Simulation summary

At the r2SCAN level, zinc blende manganese selenide (remark: not the ground state) shows a unit cell volume (Z = 4) of 208.0 Å³ and a volume per atom of 26.00 Å³.